r²SCAN predicts that Hf2Si4CGe5 [P3m1] has a volume of the unit cell of 227.6 Å³ and a number of atoms in the cell of 12.

r²SCAN predicts that monoclinic TiCoNaO₄ [P2₁/m] has a volume of the unit cell of 158.9 Å³ and a number of formula units Z of 2.

GGA-PBEsol predicts that trigonal AlGaIn₂P₄ [P3m1] has a volume of the unit cell of 182.1 Å³, a number of formula units Z of 1 and a volume per atom of 22.77 Å³.

PBE+U predicts that Gd3Pt4Ge6 [P21/m] has a volume of the unit cell of 511.4 Å³ and a number of formula units Z of 2.

vdW-DF3-opt2 gives antifluorite Li2Se [Fm-3m] a volume of the unit cell (Z = 4) of 211.9 Å³.

GGA-PBE gives tetragonal BiK₆As [P4/mmm] a volume of the unit cell (8 atoms) of 303.9 Å³ and a volume per atom of 37.98 Å³.

LDA+SOC gives cubic IrWTa₂ [Fm-3m] a volume of the unit cell of 255.1 Å³, a number of formula units Z of 4 and a volume per atom of 15.94 Å³.

MACE-MPA-0 (machine-learned potential) predicts that CdAl2SO3 [R-3m] has a volume of the unit cell (hexagonal axes) of 525.4 Å³, a number of formula units Z of 6 and a volume per atom of 12.51 Å³.

SG4 predicts that tetragonal In₃VTi₄ [I4/mmm] has a volume of the unit cell of 280.1 Å³, a number of atoms in the cell of 16 and a volume per atom of 17.50 Å³.

r²SCAN gives tetragonal Al₂Ni₉Si [P4/mmm] a volume of the unit cell of 129.0 Å³, a number of atoms in the cell of 12 and a volume per atom of 10.75 Å³.

optB88-vdW predicts that hexagonal TaGe [P6₃/mmc] has a volume of the unit cell (4 atoms) of 88.36 Å³ and a volume per atom of 22.09 Å³.

GGA-PBEsol predicts that hexagonal Sc₂Ge [P6₃/mmc] has a volume of the unit cell of 113.8 Å³ and a number of formula units Z of 2.

GGA-PBE gives fluorite-type SrCl2 [Fm-3m] a volume of the unit cell of 354.6 Å³ and a number of atoms in the cell of 12.

r²SCAN predicts that monoclinic V₃Zr₂Ge₄ [P2₁/c] has a volume of the unit cell (Z = 2) of 285.7 Å³ and a volume per atom of 15.87 Å³.

PET-OMat-S (machine-learned potential) gives monoclinic NiPdSi₂ [P2₁/m] a volume of the unit cell of 109.2 Å³, a number of formula units Z of 2 and a volume per atom of 13.64 Å³.

HSE06 predicts that La2Sc2N2O3 [Cm] has a volume of the unit cell (18 atoms) of 283.6 Å³.

HSE03 predicts that tetragonal Cu₂NaAsTe₄ [I-42m] has a volume of the unit cell of 478.6 Å³, a number of formula units Z of 2 and a volume per atom of 29.91 Å³.

PET-MAD-S 1.6 (machine-learned potential) gives hexagonal Zn₅Ta [P-62m] a volume of the unit cell (6 atoms) of 88.12 Å³ and a volume per atom of 14.69 Å³.

SCAN gives In6NP2As3 [P3m1] a volume of the unit cell (Z = 1) of 300.8 Å³ and a volume per atom of 25.07 Å³.

r2SCAN+rVV10 predicts that NaBa3SbO6 [R-3c] has a volume of the unit cell (hexagonal axes, 66 atoms) of 1080 Å³.

PBE+U gives tetragonal MoCrBiO₆ [P4₂nm] a volume of the unit cell of 229.3 Å³ and a number of atoms in the cell of 18.

GGA-PBEsol gives trigonal ordered Hf₁.₅Zr₀.₅OS [P3m1] a volume of the unit cell of 111.6 Å³ and a number of atoms in the cell of 8.

Stillinger-Weber (force field) gives Cd6ZnHg3Se2Te8 [C2] a volume of the unit cell of 1280 Å³ and a number of formula units Z of 2.

r²SCAN predicts that monoclinic Ni₇IrGe₂Si₆ [Pm] has a volume of the unit cell of 201.2 Å³ and a number of atoms in the cell of 16.